First-principles data

| compound | symmetry | theory | remark | result |
|---|---|---|---|---|
| Tl2Ag5F12 | P-1 | r2SCAN shifted to the HSE06 gap | - | calculated energy difference ΔE (absorption onset minus band gap) 0.21 eV; energy at which direct absorption first reaches 10 per micrometre 2.08 eV; ideal solar cell efficiency for a 0.5 μm thick absorber with direct absorption only 20.4 % |
| Rb3CeAc2O6 | C2/m | r2SCAN+U shifted to the HSE06 gap | - | calculated energy difference ΔE (absorption onset minus band gap) 0.97 eV; energy at which direct absorption first reaches 10 per micrometre 5.67 eV; absorption coefficient at 589 nm from direct transitions 0.00 per μm; ideal solar cell efficiency for a 0.5 μm thick absorber with direct absorption only 5.8 % |
| KLiWBr6 | P-31c | r2SCAN+U+rVV10 shifted to the HSE06 gap | - | calculated energy difference ΔE (absorption onset minus band gap) 0.25 eV; energy at which direct absorption first reaches 10 per micrometre 3.57 eV; absorption coefficient at 589 nm from direct transitions 2.7 per μm; ideal solar cell efficiency for a 0.5 μm thick absorber with direct absorption only 19.9 % |
| CsAcSnS3 | P2_1/m | r2SCAN+rVV10 shifted to the HSE06 gap | - | calculated energy difference ΔE (absorption onset minus band gap) 0.16 eV; energy at which direct absorption first reaches 10 per micrometre 2.63 eV; absorption coefficient at 589 nm from direct transitions 2.9 per μm; ideal solar cell efficiency for a 0.5 μm thick absorber with direct absorption only 22.4 % |
| BaAu2Te2 | I4_1/amd | r2SCAN+rVV10 shifted to the HSE06 gap | - | calculated energy difference ΔE (absorption onset minus band gap) 0.07 eV; energy at which direct absorption first reaches 10 per micrometre 3.23 eV; absorption coefficient at 589 nm from direct transitions 1.9 per μm; ideal solar cell efficiency for a 0.5 μm thick absorber with direct absorption only 23.2 % |
| SmDyCF2 | P3m1 | r2SCAN shifted to the HSE06 gap | 4f levels left out | calculated energy difference ΔE (absorption onset minus band gap) 0.12 eV; energy at which direct absorption first reaches 10 per micrometre 2.08 eV; absorption coefficient at 589 nm from direct transitions 11 per μm; ideal solar cell efficiency for a 0.5 μm thick absorber with direct absorption only 22.5 % |
| CsAgCrCl6 | C2 | r2SCAN+U+rVV10 shifted to the HSE06 gap | - | calculated energy difference ΔE (absorption onset minus band gap) 0.05 eV; energy at which direct absorption first reaches 10 per micrometre 2.25 eV; absorption coefficient at 589 nm from direct transitions 1.6 per μm; ideal solar cell efficiency for a 0.5 μm thick absorber with direct absorption only 21.8 % |
| BiIr2O6 | P-31m | r2SCAN shifted to the HSE06 gap | - | calculated energy difference ΔE (absorption onset minus band gap) 0.05 eV; energy at which direct absorption first reaches 10 per micrometre 0.83 eV; absorption coefficient at 589 nm from direct transitions 29 per μm; ideal solar cell efficiency for a 0.5 μm thick absorber with direct absorption only 23.8 % |
| HfGeSe4 | Cmc21 | r2SCAN+rVV10 shifted to the HSE06 gap | - | calculated energy difference ΔE (absorption onset minus band gap) 0.52 eV; energy at which direct absorption first reaches 10 per micrometre 2.31 eV; absorption coefficient at 589 nm from direct transitions 7.5 per μm; ideal solar cell efficiency for a 0.5 μm thick absorber with direct absorption only 19.4 % |
| AgMnCl4 | C2/c | r2SCAN+U+rVV10 shifted to the HSE06 gap | - | calculated energy difference ΔE (absorption onset minus band gap) 0.15 eV; energy at which direct absorption first reaches 10 per micrometre 1.52 eV; absorption coefficient at 589 nm from direct transitions 1.7 per μm; ideal solar cell efficiency for a 0.5 μm thick absorber with direct absorption only 23.2 % |
| Ra2NiN2 | I4/mmm | r2SCAN shifted to the HSE06 gap | - | calculated energy difference ΔE (absorption onset minus band gap) 0.22 eV; energy at which direct absorption first reaches 10 per micrometre 2.32 eV; absorption coefficient at 589 nm from direct transitions 0.73 per μm; ideal solar cell efficiency for a 0.5 μm thick absorber with direct absorption only 19.3 % |
| Ag2AmBr8 | C2/m | r2SCAN+rVV10 shifted to the HSE06 gap | - | calculated energy difference ΔE (absorption onset minus band gap) 0.15 eV; energy at which direct absorption first reaches 10 per micrometre 1.08 eV; absorption coefficient at 589 nm from direct transitions 8.2 per μm; ideal solar cell efficiency for a 0.5 μm thick absorber with direct absorption only 25.3 % |
| V3Si2O5(OH)4 | P31m | r2SCAN+U+rVV10 shifted to the HSE06 gap | - | calculated energy difference ΔE (absorption onset minus band gap) 1.69 eV; energy at which direct absorption first reaches 10 per micrometre 5.34 eV; absorption coefficient at 589 nm from direct transitions 0.00 per μm; ideal solar cell efficiency for a 0.5 μm thick absorber with direct absorption only 4.6 % |
| Ag2In2GeO6 | C2/m | r2SCAN shifted to the HSE06 gap | - | calculated energy difference ΔE (absorption onset minus band gap) 1.51 eV; energy at which direct absorption first reaches 10 per micrometre 4.55 eV; absorption coefficient at 589 nm from direct transitions 0.00 per μm; ideal solar cell efficiency for a 0.5 μm thick absorber with direct absorption only 1.2 % |
| Li3PaSe4 | P2/c | r2SCAN shifted to the HSE06 gap | - | calculated energy difference ΔE (absorption onset minus band gap) 0.05 eV; energy at which direct absorption first reaches 10 per micrometre 2.51 eV; absorption coefficient at 589 nm from direct transitions 0.00 per μm; ideal solar cell efficiency for a 0.5 μm thick absorber with direct absorption only 15.6 % |
| CsRbCdSn | P2_1/m | r2SCAN shifted to the HSE06 gap | - | calculated energy difference ΔE (absorption onset minus band gap) 0.26 eV; energy at which direct absorption first reaches 10 per micrometre 1.58 eV; absorption coefficient at 589 nm from direct transitions 43 per μm; ideal solar cell efficiency for a 0.5 μm thick absorber with direct absorption only 15.3 % |